Computed values

ErRbTe2 [R-3m] / HISS / unit cell volume (hexagonal axes, 12 atoms) 444.2 Å³
Al5Pd6 [Immm] / r²SCAN / volume of the unit cell (22 atoms) 326.0 Å³ / volume per atom 14.82 Å³
InNbOs2 [Fm-3m] / r²SCAN / cell volume V (16 atoms) 259.8 Å³
As2K3Na2Rb [P3m1] / HSE / unit cell volume 269.0 Å³ / number of formula units Z 1
C2HCl5 [Pnma] / r2SCAN+D3(BJ) / volume of the conventional unit cell 677.7 Å³ / number of atoms in the cell 32
Ga2LaNiRh [P4/nmm] / MACE-MPA-0 (machine-learned potential) / unit cell volume (10 atoms) 183.5 Å³ / volume per atom 18.35 Å³
rock-salt AgF [Fm-3m] / GGA-PBE / volume of the unit cell (Z = 4) 126.1 Å³
B3 AlP / PET-OMat-S (machine-learned potential) / unit cell volume 167.1 Å³ / number of formula units Z 4 / volume per atom 20.89 Å³
In2O4Pd [P2_1/c] / r2SCAN+rVV10 / unit cell volume 172.2 Å³ / number of atoms in the cell 14
AlIn2Sb3 [Imm2] / GGA-PBEsol / cell volume V (Z = 2) 391.7 Å³
HfMoN2 [P-6m2] / optB88-vdW / unit cell volume 43.55 Å³ / number of formula units Z 1
C15 MgZn2 / vdW-DF / cell volume V 406.0 Å³ / number of formula units Z 8 / volume per atom 16.92 Å³